Computed values

When electrons as charge carriers in CuSi2P3 (space group Cc) is calculated with r2SCAN + SOC (remark: The undoped crystal's own electrons and holes change the coefficient by 10 μV/K or more up to 10¹⁸ per cm³ at 600 K and up to 10¹⁹ at 900 K, and the second set's often at heavier doping and lower temperature too. Those values hang on the gap, and on giving electrons and holes the same relaxation time. r2SCAN usually makes a gap too narrow. HSE06 gives these bands a gap of 0.98 eV), the S (900 K, doping 1e+18 cm⁻³) is -124 μV K⁻¹, the S (900 K, doping 1e+19 cm⁻³) is -298 μV K⁻¹, the S (900 K, doping 1e+20 cm⁻³) is -259 μV K⁻¹ and the S (900 K, doping 1e+21 cm⁻³) is -108 μV K⁻¹. When holes in Sr2Ca(BO3)2 (space group C2/m) is calculated with HSE06 + SOC, the S (900 K, doping 1e+18 cm⁻³) is 764 μV K⁻¹, the S (900 K, doping 1e+19 cm⁻³) is 566 μV K⁻¹, the S (900 K, doping 1e+20 cm⁻³) is 368 μV K⁻¹ and the S (900 K, doping 1e+21 cm⁻³) is 179 μV K⁻¹. We ran HSE06 + SOC on holes in HgSO4 (space group Pmn21) and found that its S (900 K, doping 1e+18 cm⁻³) is 806 μV K⁻¹, its S (900 K, doping 1e+19 cm⁻³) is 608 μV K⁻¹, its S (900 K, doping 1e+20 cm⁻³) is 410 μV K⁻¹ and its S (900 K, doping 1e+21 cm⁻³) is 212 μV K⁻¹. When hole carriers in tetragonal CaTiO3 (space group I4/mcm) is calculated with HSE06 + SOC, the S (900 K, doping 1e+18 cm⁻³) is 856 μV K⁻¹, the S (900 K, doping 1e+19 cm⁻³) is 658 μV K⁻¹, the S (900 K, doping 1e+20 cm⁻³) is 460 μV K⁻¹ and the S (900 K, doping 1e+21 cm⁻³) is 264 μV K⁻¹. We ran HSE on holes in PrP (space group Fm-3m) and found that its S (900 K, doping 1e+18 cm⁻³) is -8 μV K⁻¹, its S (900 K, doping 1e+19 cm⁻³) is -7 μV K⁻¹, its S (900 K, doping 1e+20 cm⁻³) is 3 μV K⁻¹ and its S (900 K, doping 1e+21 cm⁻³) is 61 μV K⁻¹. We ran HSE06 + SOC on electrons as charge carriers in monoclinic Sr2ZnWO6 and found that its S (900 K, doping 1e+18 cm⁻³) is -831 μV K⁻¹, its S (900 K, doping 1e+19 cm⁻³) is -633 μV K⁻¹, its S (900 K, doping 1e+20 cm⁻³) is -435 μV K⁻¹ and its S (900 K, doping 1e+21 cm⁻³) is -238 μV K⁻¹. When electrons as charge carriers in AuAsS (space group Pca21) is calculated with r2SCAN + SOC (remark: The undoped crystal's own electrons and holes change the coefficient by 10 μV/K or more up to 10¹⁸ per cm³ at 600 K and up to 10¹⁹ at 900 K, and the second set's often at heavier doping and lower temperature too. Those values hang on the gap, and on giving electrons and holes the same relaxation time. r2SCAN usually makes a gap too narrow. HSE06 gives these bands a gap of 0.84 eV), the S (900 K, doping 1e+18 cm⁻³) is -36 μV K⁻¹, the S (900 K, doping 1e+19 cm⁻³) is -251 μV K⁻¹, the S (900 K, doping 1e+20 cm⁻³) is -239 μV K⁻¹ and the S (900 K, doping 1e+21 cm⁻³) is -109 μV K⁻¹. When hole carriers in NaBaPdH3 (space group P63/mmc) is calculated with r2SCAN + SOC, the S (900 K, doping 1e+18 cm⁻³) is 712 μV K⁻¹, the S (900 K, doping 1e+19 cm⁻³) is 514 μV K⁻¹, the S (900 K, doping 1e+20 cm⁻³) is 317 μV K⁻¹ and the S (900 K, doping 1e+21 cm⁻³) is 131 μV K⁻¹. When electrons as charge carriers in Li5NBr2 (space group Immm) is calculated with HSE06 + SOC, the S (900 K, doping 1e+18 cm⁻³) is -512 μV K⁻¹, the S (900 K, doping 1e+19 cm⁻³) is -316 μV K⁻¹ and the S (900 K, doping 1e+20 cm⁻³) is -142 μV K⁻¹. When electrons as charge carriers in CaCuBi (space group P63/mmc) is calculated with r2SCAN + SOC (remark: The undoped crystal's own electrons and holes change the coefficient by 10 μV/K or more up to 10²⁰ per cm³ at 300 K, up to 10²¹ at 600 K and up to 10²¹ at 900 K, and the second set's often at heavier doping and lower temperature too. Those values hang on the overlap, and on giving electrons and holes the same relaxation time. r2SCAN can close a real gap), the S (900 K, doping 1e+18 cm⁻³) is -51 μV K⁻¹, the S (900 K, doping 1e+19 cm⁻³) is -53 μV K⁻¹, the S (900 K, doping 1e+20 cm⁻³) is -75 μV K⁻¹ and the S (900 K, doping 1e+21 cm⁻³) is -111 μV K⁻¹. When electrons in BaGe4O9 (space group P321) is calculated with r2SCAN + SOC, the S (900 K, doping 1e+18 cm⁻³) is -516 μV K⁻¹, the S (900 K, doping 1e+19 cm⁻³) is -320 μV K⁻¹ and the S (900 K, doping 1e+20 cm⁻³) is -144 μV K⁻¹. We ran r2SCAN + SOC on electrons as charge carriers in double perovskite Sr2NdTaO6 and found that its S (900 K, doping 1e+18 cm⁻³) is -714 μV K⁻¹, its S (900 K, doping 1e+19 cm⁻³) is -517 μV K⁻¹, its S (900 K, doping 1e+20 cm⁻³) is -328 μV K⁻¹ and its S (900 K, doping 1e+21 cm⁻³) is -166 μV K⁻¹. When electrons as charge carriers in CdTe (space group P6422) is calculated with HSE06 + SOC, the S (900 K, doping 1e+18 cm⁻³) is -313 μV K⁻¹ and the S (900 K, doping 1e+19 cm⁻³) is -144 μV K⁻¹. When electrons in YbMgGa4 (space group P-6m2) is calculated with HSE06 + SOC, the S (900 K, doping 1e+18 cm⁻³) is -22 μV K⁻¹, the S (900 K, doping 1e+19 cm⁻³) is -22 μV K⁻¹, the S (900 K, doping 1e+20 cm⁻³) is -22 μV K⁻¹ and the S (900 K, doping 1e+21 cm⁻³) is -22 μV K⁻¹. When electrons as charge carriers in ordered Sr2.5Ca0.5AlO4F (space group Fmm2) is calculated with r2SCAN + SOC, the S (900 K, doping 1e+18 cm⁻³) is -546 μV K⁻¹, the S (900 K, doping 1e+19 cm⁻³) is -351 μV K⁻¹, the S (900 K, doping 1e+20 cm⁻³) is -178 μV K⁻¹ and the S (900 K, doping 1e+21 cm⁻³) is -91 μV K⁻¹. When electrons as charge carriers in Ca3ZnGe5O14 (space group P321) is calculated with r2SCAN + SOC, the S (900 K, doping 1e+18 cm⁻³) is -518 μV K⁻¹, the S (900 K, doping 1e+19 cm⁻³) is -322 μV K⁻¹ and the S (900 K, doping 1e+20 cm⁻³) is -144 μV K⁻¹. We ran r2SCAN + SOC on holes in K2PdP2 (space group Cmcm) (remark: The undoped crystal's own electrons and holes change the coefficient by 10 μV/K or more up to 10¹⁸ per cm³ at 900 K, and the second set's often at heavier doping and lower temperature too. Those values hang on the gap, and on giving electrons and holes the same relaxation time. r2SCAN usually makes a gap too narrow. HSE06 gives these bands a gap of 1.77 eV) and found that its S (900 K, doping 1e+18 cm⁻³) is 496 μV K⁻¹, its S (900 K, doping 1e+19 cm⁻³) is 512 μV K⁻¹, its S (900 K, doping 1e+20 cm⁻³) is 317 μV K⁻¹ and its S (900 K, doping 1e+21 cm⁻³) is 113 μV K⁻¹. We ran HSE06 + SOC on electrons as charge carriers in Hg4BeSe5 (space group I-4) and found that its S (900 K, doping 1e+18 cm⁻³) is -246 μV K⁻¹ and its S (900 K, doping 1e+19 cm⁻³) is -133 μV K⁻¹. When electrons as charge carriers in ordered In0.75Al0.25N (space group Cm) is calculated with HSE06 + SOC, the S (900 K, doping 1e+18 cm⁻³) is -395 μV K⁻¹, the S (900 K, doping 1e+19 cm⁻³) is -207 μV K⁻¹ and the S (900 K, doping 1e+20 cm⁻³) is -73 μV K⁻¹. When hole carriers in ordered BaTe0.5Se1.5 (space group Immm) is calculated with r2SCAN + SOC (remark: The undoped crystal's own electrons and holes change the coefficient by 10 μV/K or more up to 10²¹ per cm³ at 300 K, up to 10²¹ at 600 K and up to 10²¹ at 900 K, and the second set's often at heavier doping and lower temperature too. Those values, of which some even have their sign reversed, hang on the overlap, and on giving electrons and holes the same relaxation time. r2SCAN can close a real gap. HSE06 gives these bands no gap), the S (900 K, doping 1e+18 cm⁻³) is -3 μV K⁻¹, the S (900 K, doping 1e+20 cm⁻³) is -4 μV K⁻¹ and the S (900 K, doping 1e+21 cm⁻³) is -17 μV K⁻¹. We ran r2SCAN + SOC on hole carriers in SrBiO2Cl (space group Cmcm) and found that its S (900 K, doping 1e+18 cm⁻³) is 770 μV K⁻¹, its S (900 K, doping 1e+19 cm⁻³) is 572 μV K⁻¹, its S (900 K, doping 1e+20 cm⁻³) is 374 μV K⁻¹ and its S (900 K, doping 1e+21 cm⁻³) is 174 μV K⁻¹. We ran r2SCAN + SOC on holes in KMg(NH)(NH2) (space group Pnma) and found that its S (900 K, doping 1e+18 cm⁻³) is 742 μV K⁻¹, its S (900 K, doping 1e+19 cm⁻³) is 543 μV K⁻¹, its S (900 K, doping 1e+20 cm⁻³) is 344 μV K⁻¹ and its S (900 K, doping 1e+21 cm⁻³) is 136 μV K⁻¹. When electrons as charge carriers in Sr2P2Se6 (space group P21/c) is calculated with HSE06 + SOC, the S (900 K, doping 1e+18 cm⁻³) is -743 μV K⁻¹, the S (900 K, doping 1e+19 cm⁻³) is -545 μV K⁻¹, the S (900 K, doping 1e+20 cm⁻³) is -347 μV K⁻¹ and the S (900 K, doping 1e+21 cm⁻³) is -152 μV K⁻¹. We ran r2SCAN + SOC on electrons as charge carriers in Cu3AsSeS3 (space group Cm) (remark: The undoped crystal's own electrons and holes change the coefficient by 10 μV/K or more up to 10²⁰ per cm³ at 300 K, up to 10²⁰ at 600 K and up to 10²¹ at 900 K, and the second set's often at heavier doping and lower temperature too. Those values, of which some even have their sign reversed, hang on the overlap, and on giving electrons and holes the same relaxation time. r2SCAN can close a real gap. HSE06 gives these bands a gap of 0.39 eV) and found that its S (900 K, doping 1e+18 cm⁻³) is 50 μV K⁻¹, its S (900 K, doping 1e+19 cm⁻³) is 49 μV K⁻¹, its S (900 K, doping 1e+20 cm⁻³) is 34 μV K⁻¹ and its S (900 K, doping 1e+21 cm⁻³) is -61 μV K⁻¹.